DFT (r2SCAN) predicts that monoclinic Eu3P3N7 (space group P2/c, No. 13) has a nearest neighbours (P–N) of 1.59 Å and a nearest neighbours (Eu–N) of 2.46 Å.
r2SCAN+U gives monoclinic Sr2MnP3O11 (space group P21/c, No. 14) an elastic constant (C11) of 149 GPa, an elastic constant (C12) of 43.2 GPa, an elastic constant (C13) of 34.8 GPa, an elastic constant (C22) of 121 GPa, an elastic constant (C23) of 23.2 GPa and an elastic constant (C33) of 150 GPa.
DFT (r2SCAN) gives BaHg2F8 (space group I422) a nearest neighbours (Hg–F) of 2.05 Å and a nearest neighbours (Ba–F) of 2.67 Å.
hybrid DFT (HSE06) gives the (110) surface plane of orthorhombic Sr2SnO4 (strontium tin oxide) (space group Cmce, No. 64) (thickness t = 13.0 Å) a surface ionization energy of 6.24 eV.